At the r2SCAN+rVV10 level, amorphous Ge14Se40Te46 (remark: a learned potential made the glass) shows a material density of 5.028 g/cm^3, an E-modulus of 16.748 GPa, a mean coordination number of 2.370, an average bond length of 2.571 Å and a formation energy E_f of -0.013 eV atom⁻¹.
At the r²SCAN level, CuPt9Pd2 (space group P4/mmm) shows a ΔH_f of -0.07 eV atom⁻¹.